O3SrV (P4/mbm, no. 127)
functional: HSE06
sizes of the largest moments within atomic spheres (V): 0.75 μB

(010) As2CaFeO10Zn surface (P-1, no. 2), terminated by Ca (out of CaFe), with O beneath and, on the other side, O-terminated, with Fe (out of CaFe) and O beneath
functional: r²SCAN+U
mean surface energy: 0.74 J/m²
filled surface states above valence top: 0.14 eV
empty surface states below conduction bottom: 0.12 eV
mean tensile surface stress averaged over directions: -0.6 N/m